First-principles data

* Ba3Ru2ZnO9 (space group P-3m1): DFT (r2SCAN) volume of the unit cell 194.4 Å³, number of formula units Z 1, volume per atom 12.96 Å³
* Sn3HfF10 (space group Pmmm): PET-OMAD-S (machine-learned potential) volume of the unit cell 186.8 Å³, number of formula units Z 1
* La2Ni3RhSi4 (space group P-4m2): DFT (r2SCAN) volume of the unit cell (Z = 1) 163.8 Å³
* NiPdSi2 (space group P21/m): MACE-MPA-0 (machine-learned potential) volume of the unit cell (Z = 2) 107.1 Å³, volume per atom 13.39 Å³
* ilmenite-type lithium niobate (space group R-3): vdW-DF2 volume of the unit cell (hexagonal axes, Z = 6) 359.1 Å³
* Cu2Au4Al3 (space group Imm2): DFT (r2SCAN) volume of the unit cell 271.8 Å³, number of atoms in the cell 18
* La3O4I (space group P4/mmm): DFT (r2SCAN) volume of the unit cell 168.6 Å³, number of atoms in the cell 8
* MgLiCuSnSTe3 (space group P1): hybrid DFT (HSE06) volume of the unit cell 227.6 Å³, number of formula units Z 1